{"formula": "InV9S12", "sg": "R-3, #148", "xc": "r2SCAN", "average Bader volume of In [Å^3]": 31.3, "average Bader volume of V [Å^3]": 9.7, "average Bader volume of S [Å^3]": 22.5}
{"formula": "Sr3Ce2PuN6", "sg": "C2/m, #12", "xc": "r2SCAN", "average Bader volume of Sr [Å^3]": 17.5, "average Bader volume of Ce [Å^3]": 17.1, "average Bader volume of Pu [Å^3]": 17.3, "average Bader volume of N [Å^3]": 16.5}
{"formula": "SrPdZnSn2", "sg": "P4/nmm, #129", "xc": "r2SCAN", "average Bader volume of Sr [Å^3]": 20.0, "average Bader volume of Pd [Å^3]": 24.7, "average Bader volume of Zn [Å^3]": 19.7, "average Bader volume of Sn [Å^3]": 27.0}
{"formula": "Sr2PdZn7", "sg": "P-4m2", "xc": "r2SCAN", "average Bader volume of Sr [Å^3]": 19.2, "average Bader volume of Pd [Å^3]": 23.5, "average Bader volume of Zn [Å^3]": 19.6}